Li2O2 (space group P-6m2) | PBEsol, harmonic | PBEsol first phonon gap edge ratio (upper/lower, 1 if gapless): 1.2 | harmonic ZPVE at the GGA-PBEsol level: 72.4 meV/atom | phonon entropy at 298 K calculated with the PBEsol functional: 64.0 J/(mol K) | vibrational heat capacity at 298 K from PBEsol harmonic phonon calculations: 74.0 J/(mol K) [expt.: Li2O2 (hexagonal, P63/mmc): standard entropy 13.5 cal/(mol K), heat capacity 16.9 cal/(mol K) (298 K)]
CdPb3S4 (space group R-3m, #166) | PET-OMAD-S (machine-learned potential) | lowest q = 0 optical phonon frequency ν_opt (minus sign if imaginary): 39.70 cm⁻¹ | mean coefficient of linear thermal expansion at T = 300 K: 21.02 10⁻⁶/K | mode-averaged Grüneisen parameter at T = 300 K: 2.244 | Cp(300 K): 201.28 J/(mol K) | standard entropy at 298.15 K: 350.16 J/(mol K)
AgHg3O6Sb (space group R-3c, #167) | r2SCAN, harmonic, at constant volume | harmonic phonon specific heat Cph at 298 K using the r2SCAN functional: 224 J/(mol K)
Ge5La2Pd3 (space group Ibam, #72) | a learned potential, quasi-harmonic to first order, at constant pressure, on a structure that the potential relaxed and DFT didn't | heat capacity at constant pressure at 300 K by a learned potential: 244 J/(mol K)
Mn2Fe3B4 (space group Immm) | PBEsol, quasi-harmonic to first order, at constant pressure, with the electrons' part, if any | Cp at 300 K (PBEsol): 168.3 J/(mol K)
CaNiH3 (space group Pm-3m) | r2SCAN, harmonic | upper-to-lower edge frequency ratio of the lowest phonon band gap (r2SCAN, 1 if no gap): 2.69 | r2SCAN zero-point vibrational energy: 120.7 meV/atom | vibrational entropy S_vib at 298 K (r2SCAN): 64.5 J/(mol K) | wavenumber of the octahedral tilting mode at the r2SCAN level (negative when imaginary): 695 cm⁻¹
N4ThTi2 (space group Pbcn, #60) | PET-MAD, harmonic, on a structure that the potential relaxed and DFT didn't | upper-to-lower edge frequency ratio of the lowest phonon band gap (machine-learning potential, 1 if no gap): 1 | vibrational zero-point energy calculated with a machine learning force field: 69.0 meV/atom | vibrational contribution to the entropy at T = 298 K (ML potential): 133.7 J/(mol K)
HfGeS (space group P4/nmm) | PET-OMAD-S (machine-learned potential) | mean coefficient of linear thermal expansion at T = 300 K: 8.949 10⁻⁶/K | mode-averaged Grüneisen parameter at T = 300 K: 1.562 | Cp(300 K): 70.05 J/(mol K) | standard entropy at 298.15 K: 91.35 J/(mol K)
PRhSm (space group I4_1md, #109) | PBEsol, quasi-harmonic to first order, at constant pressure | Cp at 300 K (PBEsol): 71.7 J/(mol K)
Ge2LuPd2 (space group I4/mmm, #139), element: Ge | PBEsol, harmonic | PBEsol first phonon gap edge ratio (upper/lower, 1 if gapless): 1.24 | harmonic ZPVE at the GGA-PBEsol level: 25.5 meV/atom | phonon entropy at 298 K calculated with the PBEsol functional: 199.0 J/(mol K) | mean vibration frequency ⟨ω⟩ of germanium atoms with the PBEsol functional: 182 cm⁻¹ | Ge-sublattice mean force constant with the PBEsol functional: 165 N/m | single-axis r.m.s. vibration amplitude of germanium at 0 K calculated with the PBEsol functional: 0.042 Å
LaRbS2 (space group R-3m, #166) | PBEsol, harmonic, at constant volume | vibrational heat capacity at 298 K from PBEsol harmonic phonon calculations: 95.2 J/(mol K)
half-Heusler LiZnAs (space group F-43m) | GGA-PBEsol | mean coefficient of linear thermal expansion at T = 300 K: 16.38 10⁻⁶/K | mode-averaged Grüneisen parameter at T = 300 K: 1.344 | Cp(300 K): 69.24 J/(mol K) | standard entropy at 298.15 K: 89.25 J/(mol K)
ditantalum silicide (Ta2Si) (space group I4/mcm, #140) | PET-OMAD-S (machine-learned potential) | lowest q = 0 optical phonon frequency ν_opt (minus sign if imaginary): 97.11 cm⁻¹ | mean coefficient of linear thermal expansion at T = 300 K: 7.870 10⁻⁶/K | mode-averaged Grüneisen parameter at T = 300 K: 1.901 | Cp(300 K): 68.85 J/(mol K) | standard entropy at 298.15 K: 94.41 J/(mol K) [expt.: standard entropy 105.5 J/(mol K) (298 K)]
Al2PSb (space group P3m1, #156) | GGA-PBEsol | lowest q = 0 optical phonon frequency ν_opt (minus sign if imaginary): 63.40 cm⁻¹ | mean coefficient of linear thermal expansion at T = 300 K: 3.165 10⁻⁶/K | mode-averaged Grüneisen parameter at T = 300 K: 0.419 | Cp(300 K): 87.84 J/(mol K) | standard entropy at 298.15 K: 111.72 J/(mol K)
Be23Hf6 (space group Fm-3m, #225) | a learned potential, harmonic, on a structure that the potential relaxed and DFT didn't | upper-to-lower edge frequency ratio of the lowest phonon band gap (machine-learning potential, 1 if no gap): 1.16 | vibrational zero-point energy calculated with a machine learning force field: 75.0 meV/atom | vibrational contribution to the entropy at T = 298 K (ML potential): 473 J/(mol K)
HfZr2N3 (space group R-3m) | PET-MAD, harmonic (on a structure that the potential relaxed and DFT didn't) | upper-to-lower edge frequency ratio of the lowest phonon band gap (machine-learning potential, 1 if no gap): 1.66 | vibrational zero-point energy calculated with a machine learning force field: 62.4 meV/atom | vibrational contribution to the entropy at T = 298 K (ML potential): 118.8 J/(mol K) | harmonic phonon heat capacity at 298 K calculated with a machine-learned potential: 117.6 J/(mol K)
CaMgOsH6 (space group F-43m), element: H | PET-MAD, harmonic (on a structure that the potential relaxed and DFT didn't) | upper-to-lower edge frequency ratio of the lowest phonon band gap (machine-learning potential, 1 if no gap): 1.07 | vibrational zero-point energy calculated with a machine learning force field: 147.0 meV/atom | vibrational contribution to the entropy at T = 298 K (ML potential): 123.3 J/(mol K) | harmonic phonon heat capacity at 298 K calculated with a machine-learned potential: 113.4 J/(mol K) | average vibrational frequency of H from a machine-learning potential: 1098 cm⁻¹ | one-dimensional root-mean-square displacement of hydrogen at 298 K (MLIP): 0.173 Å
ThAu2Al2 (space group I4/mmm), element: Au | PBEsol, harmonic, at constant volume | vibrational heat capacity at 298 K from PBEsol harmonic phonon calculations: 117.0 J/(mol K)
CsLaCdTe3 (space group Cmcm), element: Cs | PBEsol, harmonic | PBEsol first phonon gap edge ratio (upper/lower, 1 if gapless): 1 | harmonic ZPVE at the GGA-PBEsol level: 15.8 meV/atom | phonon entropy at 298 K calculated with the PBEsol functional: 304.8 J/(mol K) | mean vibration frequency ⟨ω⟩ of cesium atoms with the PBEsol functional: 47 cm⁻¹ | Cs-sublattice mean force constant with the PBEsol functional: 19 N/m
trisodium dithiophosphate (Na3PO2S2) (space group Cm, #8) | a learned potential, harmonic, at constant volume, on a structure that the potential relaxed and DFT didn't | harmonic phonon heat capacity at 298 K calculated with a machine-learned potential: 161.6 J/(mol K)
LiAuTe (space group F-43m), element: Te | a learned potential, harmonic, on a structure that the potential relaxed and DFT didn't | upper-to-lower edge frequency ratio of the lowest phonon band gap (machine-learning potential, 1 if no gap): 1.26 | vibrational zero-point energy calculated with a machine learning force field: 26.6 meV/atom | vibrational contribution to the entropy at T = 298 K (ML potential): 122.1 J/(mol K) | average vibrational frequency of Te from a machine-learning potential: 120 cm⁻¹ | one-dimensional root-mean-square displacement of tellurium at 298 K (MLIP): 0.107 Å
CsCl-type RuSi (space group Pm-3m) | PET-OMAD-S (machine-learned potential) | mean coefficient of linear thermal expansion at T = 300 K: 9.692 10⁻⁶/K | mode-averaged Grüneisen parameter at T = 300 K: 2.422 | Cp(300 K): 45.36 J/(mol K) | standard entropy at 298.15 K: 50.34 J/(mol K)
C40 VSi2 (space group P6222) | GGA-PBEsol | lowest q = 0 optical phonon frequency ν_opt (minus sign if imaginary): 156.5 cm⁻¹ | mean coefficient of linear thermal expansion at T = 300 K: 7.659 10⁻⁶/K | mode-averaged Grüneisen parameter at T = 300 K: 1.530 | Cp(300 K): 63.90 J/(mol K) | standard entropy at 298.15 K: 55.83 J/(mol K) [expt.: linear thermal expansion coefficient 11 10⁻⁶/K (hexagonal), heat capacity 63.45 J/(mol K) (298.15 K), standard entropy 59 J/(mol K) (hexagonal, 298 K)]
AlBaGe (space group P6_3/mmc, #194) | r2SCAN+rVV10, harmonic, at constant volume | harmonic phonon specific heat Cph at 298 K using the r2SCAN functional: 70.5 J/(mol K)
Sr3Ca (space group Pm-3m) | PET-OMAD-S (machine-learned potential) | mean coefficient of linear thermal expansion at T = 300 K: 23.70 10⁻⁶/K | mode-averaged Grüneisen parameter at T = 300 K: 1.099 | Cp(300 K): 100.76 J/(mol K) | standard entropy at 298.15 K: 202.48 J/(mol K)
CsNaS (space group P4/nmm, #129), element: Na | PBEsol, harmonic, at constant volume | vibrational heat capacity at 298 K from PBEsol harmonic phonon calculations: 72.0 J/(mol K)
lead difluoride (PbF2) (space group Fm-3m, #225), P = 5 GPa | PET-OMAD-S (machine-learned potential) | lowest q = 0 optical phonon frequency ν_opt (minus sign if imaginary): 142.2 cm⁻¹ | mean coefficient of linear thermal expansion at T = 300 K: 18.05 10⁻⁶/K | mode-averaged Grüneisen parameter at T = 300 K: 2.148 | Cp(300 K): 72.54 J/(mol K) | standard entropy at 298.15 K: 103.98 J/(mol K) [expt.: PbF2 (beta, Fm-3m) at ambient pressure: heat capacity 74.27 J/(mol K) (298.15 K), standard entropy 114.4 J/(mol K) (298.15 K); PbF2 (fluorite, Fm-3m) at ambient pressure: Grüneisen parameter 0.8 (low-temperature limit); PbF2 (β, Fm-3m) at ambient pressure: linear thermal expansion coefficient 29 10⁻⁶/K (300 K)]
rock-salt TiC (space group Fm-3m), at 3 GPa | PET-OMAD-S (machine-learned potential) | mean coefficient of linear thermal expansion at T = 300 K: 3.221 10⁻⁶/K | mode-averaged Grüneisen parameter at T = 300 K: 0.960 | Cp(300 K): 34.66 J/(mol K) | standard entropy at 298.15 K: 25.84 J/(mol K) [expt.: TiC (B1 (NaCl), Fm-3m) at ambient pressure: linear thermal expansion coefficient 7.4 10⁻⁶/K (MC_x); TiC (Fm-3m) at ambient pressure: heat capacity 33.81 J/(mol K) (298 K), standard entropy 24.2 J/(mol K) (298.15 K)]
NbTiMo2 (space group Cmmm) | GGA-PBEsol | lowest q = 0 optical phonon frequency ν_opt (minus sign if imaginary): 94.20 cm⁻¹ | mean coefficient of linear thermal expansion at T = 300 K: 6.526 10⁻⁶/K | mode-averaged Grüneisen parameter at T = 300 K: 1.641 | Cp(300 K): 96.60 J/(mol K) | standard entropy at 298.15 K: 119.80 J/(mol K)
CrB-type tungsten monoboride | PBEsol with the coupling to phonons | electronic specific heat coefficient γ: 3.19 mJ/(mol K²) [expt.: WB (I41/amd): Sommerfeld coefficient 2.12 mJ/(mol K²)]
F3Li7Mn2O6 (space group R-3, #148) | harmonic phonons (r2SCAN+U, with PBEsol+U's Born charges) | vibrational contribution to the entropy at T = 298 K from r2SCAN with a Hubbard U correction: 265 J/(mol K) | wavenumber of the softest cell-doubling mode from r²SCAN+U (negative when imaginary): 76 cm⁻¹ | r2SCAN+U top-to-bottom frequency ratio of the first phonon gap (1 if gapless): 1 | r2SCAN+U maximum zone-center phonon frequency without the nonanalytic correction: 690 cm⁻¹ | frequency of the most unstable phonon mode from r²SCAN+U (negative, or 0 if all modes are stable): 0 cm⁻¹ | lowest optical phonon frequency at Γ from r2SCAN+U (negative if imaginary): 151 cm⁻¹
pretulite (scandium orthophosphate) (ScPO4) | PBEsol, quasi-harmonic to first order, at constant pressure | Cp at 300 K (PBEsol): 99.0 J/(mol K) [expt.: heat capacity 93.05 J/(mol K) (298 K)]